According to r2SCAN meta-GGA, Cu9LaZn2 (space group I41/amd) has a volume-normalised absorption cross-section of a small spherical particle in water over 400–700 nm of 21 μm²/μm³ and a volume-normalised absorption cross-section of a small spherical particle in water over 700–1350 nm of 2.3 μm²/μm³. At the r2SCAN meta-GGA level, Al3Pt (space group Cmcm) shows a volume-normalised absorption cross-section of a small spherical particle in water over 400–700 nm of 12 μm²/μm³ and a volume-normalised absorption cross-section of a small spherical particle in water over 700–1350 nm of 4.1 μm²/μm³. According to r2SCAN meta-GGA, URu2Zn (space group P4/mmm) has a volume-normalised absorption cross-section of a small spherical particle in water over 400–700 nm of 9.1 μm²/μm³ and a volume-normalised absorption cross-section of a small spherical particle in water over 700–1350 nm of 3.1 μm²/μm³. At the r2SCAN meta-GGA level, AlCo2Nb2 (space group P4/mbm) shows a volume-normalised absorption cross-section of a small spherical particle in water over 400–700 nm of 9.1 μm²/μm³ and a volume-normalised absorption cross-section of a small spherical particle in water over 700–1350 nm of 3.3 μm²/μm³. According to r2SCAN meta-GGA, La3Pd2Sn4 (space group C2/m) has a volume-normalised absorption cross-section of a small spherical particle in water over 400–700 nm of 15 μm²/μm³ and a volume-normalised absorption cross-section of a small spherical particle in water over 700–1350 nm of 6.1 μm²/μm³. According to r2SCAN meta-GGA, Al2InPd9 (space group P4/mmm) has a volume-normalised absorption cross-section of a small spherical particle in water over 400–700 nm of 14 μm²/μm³ and a volume-normalised absorption cross-section of a small spherical particle in water over 700–1350 nm of 5.0 μm²/μm³. According to r2SCAN meta-GGA, Sr2ZnGa3Ge4 (space group P-4m2) has a volume-normalised absorption cross-section of a small spherical particle in water over 400–700 nm of 11 μm²/μm³ and a volume-normalised absorption cross-section of a small spherical particle in water over 700–1350 nm of 4.2 μm²/μm³. According to r2SCAN+rVV10, Ca3Sb2Y (space group Immm) has a volume-normalised absorption cross-section of a small spherical particle in water over 400–700 nm of 9.6 μm²/μm³ and a volume-normalised absorption cross-section of a small spherical particle in water over 700–1350 nm of 6.1 μm²/μm³. According to r2SCAN meta-GGA, Cu2AgAu (space group P4/mmm) has a volume-normalised absorption cross-section of a small spherical particle in water over 400–700 nm of 30 μm²/μm³ and a volume-normalised absorption cross-section of a small spherical particle in water over 700–1350 nm of 0.92 μm²/μm³. According to r2SCAN meta-GGA, Fe3GaSn2 (space group P6/mmm) has a volume-normalised absorption cross-section of a small spherical particle in water over 400–700 nm of 12 μm²/μm³ and a volume-normalised absorption cross-section of a small spherical particle in water over 700–1350 nm of 4.6 μm²/μm³. According to r2SCAN meta-GGA, La6Ag5Zn (space group Immm) has a volume-normalised absorption cross-section of a small spherical particle in water over 400–700 nm of 27 μm²/μm³ and a volume-normalised absorption cross-section of a small spherical particle in water over 700–1350 nm of 7.1 μm²/μm³. At the r2SCAN meta-GGA level, L11 CuNi shows a volume-normalised absorption cross-section of a small spherical particle in water over 400–700 nm of 18 μm²/μm³ and a volume-normalised absorption cross-section of a small spherical particle in water over 700–1350 nm of 4.4 μm²/μm³. According to r2SCAN meta-GGA, Au2Hf2In (space group P42/mnm) has a volume-normalised absorption cross-section of a small spherical particle in water over 400–700 nm of 14 μm²/μm³ and a volume-normalised absorption cross-section of a small spherical particle in water over 700–1350 nm of 3.6 μm²/μm³. According to r2SCAN meta-GGA, ScNi5 (space group F-43m) has a volume-normalised absorption cross-section of a small spherical particle in water over 400–700 nm of 16 μm²/μm³ and a volume-normalised absorption cross-section of a small spherical particle in water over 700–1350 nm of 3.6 μm²/μm³. At the r2SCAN meta-GGA level, AlAu6Cu (space group Cmmm) shows a volume-normalised absorption cross-section of a small spherical particle in water over 400–700 nm of 26 μm²/μm³ and a volume-normalised absorption cross-section of a small spherical particle in water over 700–1350 nm of 2.1 μm²/μm³. At the r2SCAN meta-GGA level, Cu6La2P5 (space group I4/mmm) shows a volume-normalised absorption cross-section of a small spherical particle in water over 400–700 nm of 17 μm²/μm³ and a volume-normalised absorption cross-section of a small spherical particle in water over 700–1350 nm of 8.9 μm²/μm³. At the r2SCAN meta-GGA level, ScCoRuAl (space group F-43m) shows a volume-normalised absorption cross-section of a small spherical particle in water over 400–700 nm of 17 μm²/μm³ and a volume-normalised absorption cross-section of a small spherical particle in water over 700–1350 nm of 4.5 μm²/μm³. According to r2SCAN meta-GGA, Nb14PdRu (space group Cmmm) has a volume-normalised absorption cross-section of a small spherical particle in water over 400–700 nm of 12 μm²/μm³ and a volume-normalised absorption cross-section of a small spherical particle in water over 700–1350 nm of 3.2 μm²/μm³. According to r2SCAN+rVV10, La3Sb2Y (space group Immm) has a volume-normalised absorption cross-section of a small spherical particle in water over 400–700 nm of 18 μm²/μm³ and a volume-normalised absorption cross-section of a small spherical particle in water over 700–1350 nm of 8.2 μm²/μm³. At the r2SCAN meta-GGA level, Cu4ErPd (space group F-43m) shows a volume-normalised absorption cross-section of a small spherical particle in water over 400–700 nm of 19 μm²/μm³ and a volume-normalised absorption cross-section of a small spherical particle in water over 700–1350 nm of 6.0 μm²/μm³. At the r2SCAN meta-GGA level, La2AgSi3 (space group Imm2) shows a volume-normalised absorption cross-section of a small spherical particle in water over 400–700 nm of 16 μm²/μm³ and a volume-normalised absorption cross-section of a small spherical particle in water over 700–1350 nm of 5.9 μm²/μm³. According to r2SCAN meta-GGA, NiPt3Sn4Sr2 (space group P-4m2) has a volume-normalised absorption cross-section of a small spherical particle in water over 400–700 nm of 31 μm²/μm³ and a volume-normalised absorption cross-section of a small spherical particle in water over 700–1350 nm of 5.5 μm²/μm³. According to r2SCAN meta-GGA, PtSn2 (space group Pnnm) has a volume-normalised absorption cross-section of a small spherical particle in water over 400–700 nm of 14 μm²/μm³ and a volume-normalised absorption cross-section of a small spherical particle in water over 700–1350 nm of 7.3 μm²/μm³. At the r2SCAN meta-GGA level, Os2U (space group P63/mmc) shows a volume-normalised absorption cross-section of a small spherical particle in water over 400–700 nm of 9.0 μm²/μm³ and a volume-normalised absorption cross-section of a small spherical particle in water over 700–1350 nm of 3.0 μm²/μm³.